First-principles data

According to r2SCAN, US2O9 [P-1] has an O 2p electron count per atom (filled states) of 4.7 and an occupied O 2p band center relative to the valence band maximum of -2.78 eV.

At the r2SCAN level, NaCoTiSe3 [P21/m] shows a Co 3d electron count per atom (filled states) of 7.7, an occupied Co 3d band center relative to the valence band maximum of -2.42 eV, a Ti 3d electron count per atom (filled states) of 2.7, an occupied Ti 3d band center relative to the valence band maximum of -2.68 eV, a Se 4p electron count per atom (filled states) of 4.7 and an occupied Se 4p band center relative to the valence band maximum of -3.31 eV.

At the r²SCAN+U level, Cr3B7O13I boracite shows an I 5p electron count per atom (filled states) of 5.5 and an occupied I 5p band center relative to the valence band maximum of -3.04 eV.

According to r2SCAN, Nb9O21(AsO4) [C2] has a Nb 4d electron count per atom (filled states) of 2.5, an occupied Nb 4d band center relative to the valence band maximum of -3.64 eV, an As 4s electron count per atom (filled states) of 0.5, an occupied As 4s band center relative to the valence band maximum of -8.59 eV, an As 4p electron count per atom (filled states) of 1.1 and an occupied As 4p band center relative to the valence band maximum of -4.93 eV.

According to r2SCAN, W3Ru3Pt2 [Pmmm] has a W 5d electron count per atom (filled states) of 4.8, a centre of gravity of the occupied W 5d states with respect to the Fermi energy of -3.30 eV, a Ru 4d electron count per atom (filled states) of 7.3, a centre of gravity of the occupied Ru 4d states with respect to the Fermi energy of -3.03 eV, a Pt 5d electron count per atom (filled states) of 8.7 and a centre of gravity of the occupied Pt 5d states with respect to the Fermi energy of -4.67 eV.

According to r2SCAN, Bi3In5O12 [Ia-3d] has an In 5p electron count per atom (filled states) of 0.7, an occupied In 5p band center relative to the valence band maximum of -3.15 eV, an O 2p electron count per atom (filled states) of 4.9 and an occupied O 2p band center relative to the valence band maximum of -2.28 eV.

At the r2SCAN level, La2Cd2SbPO2 [P4mm] shows an O 2p electron count per atom (filled states) of 4.7 and an occupied O 2p band center relative to the valence band maximum of -4.03 eV.

At the r²SCAN+rVV10 level, Ni2AsSe2 [P63/mmc] shows a Se 4p electron count per atom (filled states) of 4.4 and a centre of gravity of the occupied Se 4p states with respect to the Fermi energy of -3.56 eV.